DFT results

According to GGA-PBEsol, rhombohedral Ta3Mo4 [R-3m] has a lowest zone-centre optic mode frequency (negative when imaginary) of 133.1 cm-1, a phonon-induced electrical resistivity parallel to the basal plane at 300 K of 4.369 uOhm cm, a phonon resistivity ρ_ph parallel to c at T = 300 K of 5.492 uOhm cm, a λ_e-ph of 0.206 and an electron MFP at 300 K of 20.23 nm.

At the r²SCAN level, monoclinic Ag3PdF7 [Cm] shows a max. polar LO freq. of 578 cm-1.

According to r²SCAN, NbNi3Ga2 [P4/mmm] has a 4d orbital population per Nb atom (occupied states) of 4.3, an E_F-referenced center of mass of the occupied Nb 4d partial DOS of -2.46 eV, a 3d orbital population per Ni atom (occupied states) of 8.9, an E_F-referenced center of mass of the occupied Ni 3d partial DOS of -2.30 eV, a 4s orbital population per Ga atom (occupied states) of 1.1 and an E_F-referenced center of mass of the occupied Ga 4s partial DOS of -7.86 eV.

At the r²SCAN level, tetragonal Ba2CaCu2ZnO6 [P4/mmm] shows a Pugh's ratio B/G of 2.56, a longitudinal elastic wave velocity (v_l) of 5.00 km s⁻¹, a S-wave velocity V_S of 2.53 km s⁻¹, an average sound velocity of 2.84 km s⁻¹, a T_D of 340 K and a minimal lattice thermal conductivity (k_min) of 0.90 W/m-K.

According to GGA-PBEsol, cubic ZrIrCoAl [F-43m] (+1.2% biaxial strain in the (001) plane) has an electronic density of states near the Fermi level (within about 0.2 eV) of 0.384 states/eV per atom, a Fermi-surface average of v_F of 3.588 10⁵ m/s, a spin polarization ratio near the Fermi energy of 57.73 %, a largest atomic spin magnetic moment of 0.955 μB, an E_strain of 3.373 meV atom⁻¹ and an average in-plane stress (tensile positive) of 2.950 GPa.

At the r²SCAN level, α-lithium aluminium oxide [R-3m] shows a position of the strongest infrared absorption band of 475 cm-1, an intensity of the strongest IR band of 1681 km/mol, a total IR intensity of 2713 km/mol and a max. polar LO freq. of 856 cm-1.

According to r²SCAN, tetragonal YPdPtSi2 [P4/nmm] has a free-carrier plasma energy without interband screening of 5.06 eV, a minimum unscreened ħω_p over polarizations of 3.87 eV, a lowest bulk plasmon energy of 17.83 eV, a Q_LSP (−ε′/ε″) at 633 nm of 0.37, an absorptance averaged over the solar spectrum in the opaque limit of 42 % and a VLT (10 nm film) of 41 %.

According to r²SCAN, monoclinic Cu3AsSe2S2 [C2] has a G of 30.6 GPa, a Young's modulus (Y) of 80.7 GPa, a ν of 0.32, a density ρ of 5.14 g cm⁻³, an incompressibility K of 74.0 GPa and a universal anisotropy index A^U of 0.80.

At the r²SCAN level, tetragonal Sc2Ir5GaB2 [P4/mbm] shows an imaginary part of the interband dielectric function at 3 eV of 15 and an imaginary part of the interband dielectric function at 5 eV of 13.

According to BLYP, LiMgPO4 [Pnma] has a formation energy from the elements of -2.6 eV/atom.

At the GGA-PBEsol level, the (100) surface of Li2MnTeO6 [C2] (4.7 Å film) shows a surface EA of 4.9 eV.

According to r²SCAN+rVV10 shifted to the HSE06 gap, triclinic CsPBr3 [P-1] has a n(0) of 1.99, an ion-clamped dielectric constant of 3.96, a n(589 nm) of 2.10, a Δn (long-wavelength limit) of 0.330, a birefringence Δn at 589 nm of 0.446 and an E_onset (direct absorption, α = 1/μm) of 2.65 eV.

According to r²SCAN, IrPtRh4Ni2Al8 [Imm2] has a density ρ of 8.964 g cm⁻³, an average distance from each atom to its closest neighbor of 2.549 Å, a length of lattice vector a of 5.819 Å, a unit-cell edge length b of 8.479 Å, a length of lattice vector c of 8.502 Å and a Pt-site bond length averaged over the 8 nearest neighbours of 2.594 Å.

According to HSE06+SOC, holes in NH4Ga(NH3)F4 [C2/m] has a maximum PF/τ at 300 K of 16 ×10¹⁰ W/(m K² s), a maximum PF/τ at 600 K of 19 ×10¹⁰ W/(m K² s) and a maximum PF/τ at 900 K of 20 ×10¹⁰ W/(m K² s).

At the HSE level, tetragonal potassium tetrachlorochromate(II) [I4/mmm] shows a computed direct gap E_g^dir of 1.85 eV.

At the r²SCAN+rVV10 level, monoclinic Rb3La2PuSe6 [C2/m] shows an abs(m_spin) on Pu (SOC) of 4.67 μB and a total m_s (with SOC) of 4.86 μB per formula unit.

According to PET-OMAD-S (machine-learned potential), rhombohedral Co2NiCu3Sn6 [R-3] (at 4 GPa) has a lowest zone-centre optic mode frequency (negative when imaginary) of 79.37 cm-1.

At the r²SCAN level, Ba6Pd2O [P21/c] shows an average atomic basin volume of barium from Bader analysis of 38.0 Å^3, an average atomic basin volume of palladium from Bader analysis of 46.3 Å^3 and an average atomic basin volume of oxygen from Bader analysis of 17.4 Å^3.

At the HSE level, monoclinic sodium heptafluoroniobate(V) [C2/c] shows a computed direct gap E_g^dir of 6.98 eV and a computed SOC-corrected band gap of 6.97 eV.

At the r²SCAN+rVV10 level, triclinic Mn(C4H4N8)(OH)2·4H2O [P-1] shows a maximum on-site magnetic moment of 3.25 μB and a net magnetization of 0.12 T.

At the GAM level, KRhF6 [R-3] shows a computed bandgap energy of 0.0 eV.

At the r²SCAN+SOC level, V12CrGa3 [Pmmm] shows a spin magnetization of 0.22 T.

At the HSE level, a P substitutional on Te (3-fold site) in rhombohedral Sb4Te3 [R-3m] (1 in 12) (remark: doubtful: it includes the strain energy of another functional's geometry) shows a substitutional energy of 0.7 eV.

According to r²SCAN, TiCoBeGa [F-43m] has a computed bandgap energy of 0.5 eV.